First-principles data

At the r²SCAN with independent particles and HSE06's gap, at long wavelengths level, trigonal TiAlKO4 (space group #147) (gap: HSE06, wavelength: 589, thickness: 500) shows a long-wavelength refractive index (IPA) of 1.69 and an IPA birefringence Δn(0) in the static limit of 0.012.
At the r²SCAN with independent particles and HSE06's gap, at long wavelengths level, hexagonal ZnKP (space group #194) (gap: HSE06, wavelength: 589, thickness: 500) shows a long-wavelength refractive index (IPA) of 2.62 and an IPA birefringence Δn(0) in the static limit of 0.669.
According to r²SCAN with independent particles and r²SCAN's gap, at long wavelengths, HgHfF6 (space group R-3) (gap: own, wavelength: 589, thickness: 500) has a long-wavelength refractive index (IPA) of 1.58 and an IPA birefringence Δn(0) in the static limit of 0.022.
At the r²SCAN+rVV10 with independent particles and HSE06's gap, at long wavelengths level, orthorhombic Tl4CsBrF4 (space group #65) (gap: HSE06, wavelength: 589, thickness: 500) shows a long-wavelength refractive index (IPA) of 1.98 and an IPA birefringence Δn(0) in the static limit of 0.041.
According to r²SCAN with independent particles and HSE06's gap, at long wavelengths, monoclinic PdIBr (space group #14) (gap: HSE06, wavelength: 589, thickness: 500) has a long-wavelength refractive index (IPA) of 3.41 and an IPA birefringence Δn(0) in the static limit of 0.769.
At the r²SCAN with independent particles and r²SCAN's gap, at long wavelengths level, rhombohedral lithium metavanadate (space group #161) (gap: own, wavelength: 589, thickness: 500) shows a long-wavelength refractive index (IPA) of 2.56 and an IPA birefringence Δn(0) in the static limit of 0.388.
At the r²SCAN with independent particles and HSE06's gap, at long wavelengths level, orthorhombic Zn2Rb2O3 (space group #55) (gap: HSE06, wavelength: 589, thickness: 500) shows a long-wavelength refractive index (IPA) of 1.78 and an IPA birefringence Δn(0) in the static limit of 0.130.
At the PBE with independent particles and HSE06's gap, at long wavelengths level, HoScS3 (space group R32) (gap: HSE06, wavelength: 589, thickness: 500) shows a long-wavelength refractive index (IPA) of 2.58 and an IPA birefringence Δn(0) in the static limit of 0.019.
According to r²SCAN with independent particles and HSE06's gap, at long wavelengths, monoclinic InHg2KO4 (space group #12) (gap: HSE06, wavelength: 589, thickness: 500) has a long-wavelength refractive index (IPA) of 2.00 and an IPA birefringence Δn(0) in the static limit of 0.360.
In experiments on CaCO3 (calcite), the refractive index is 1.658 (at 589 nm, one index of a birefringent crystal). In experiments on CaCO3 (calcite, R-3c), the size of the birefringence is 0.164 (single crystal, at 1000 nm). According to r²SCAN with independent particles and HSE06's gap, at long wavelengths, trigonal calcium carbonate (space group #154) (gap: HSE06, wavelength: 589, thickness: 500) has a long-wavelength refractive index (IPA) of 1.64 and an IPA birefringence Δn(0) in the static limit of 0.117.
At the r²SCAN with independent particles and HSE06's gap, at long wavelengths level, Mo3Se2S4 (space group Amm2) (gap: HSE06, wavelength: 589, thickness: 500) shows a long-wavelength refractive index (IPA) of 3.21 and an IPA birefringence Δn(0) in the static limit of 0.856.
At the r²SCAN+rVV10 with independent particles and HSE06's gap, at long wavelengths level, orthorhombic Cs2TeSe2 (space group #44) (gap: HSE06, wavelength: 589, thickness: 500) shows a long-wavelength refractive index (IPA) of 2.54 and an IPA birefringence Δn(0) in the static limit of 0.849.